Compound, Symmetry, Theory, Wavenumber of the highest-lying longitudinal polar phonon [cm-1]
rhombohedral O6 Rh1 Y3, R-3, r2SCAN, 644
2H-tungsten diselenide, -, r2SCAN and r2SCAN+rVV10, 309
Sr2AlVO5, Ima2, r2SCAN+U and HSE06, 878